WSTe (P-6m2, hexagonal) / rev-vdW-DF2 / unit cell volume: 128.3 Å³ / number of atoms in the cell: 6
Zr4In2BO (P-3m1, trigonal) / DFT (PBEsol) / unit cell volume: 145.2 Å³ / number of formula units Z: 1
Ba2MnZn2P2O2 (I4/mmm, tetragonal) / DFT (r2SCAN) / unit cell volume: 332.5 Å³ / number of formula units Z: 2 / volume per atom: 18.47 Å³
Zr5Sn2N3 (R-3m, rhombohedral) / r2SCAN+rVV10 / unit cell volume (hexagonal axes, Z = 3): 480.9 Å³
Hf9Fe2Ni6 (P-31m, trigonal) / DFT (r2SCAN) / unit cell volume (Z = 1): 279.0 Å³ / volume per atom: 16.41 Å³
ZnNbN (P3m1, trigonal) / DFT (r2SCAN) / unit cell volume: 78.42 Å³ / number of formula units Z: 2 / volume per atom: 13.07 Å³
LuSc4N5 (I4/m, tetragonal) / PET-OMat-S (machine-learned potential) / unit cell volume: 238.5 Å³ / number of atoms in the cell: 20
Ba2Cu3GaSn4 (P-4m2, tetragonal) / DFT (r2SCAN) / unit cell volume: 240.8 Å³ / number of formula units Z: 1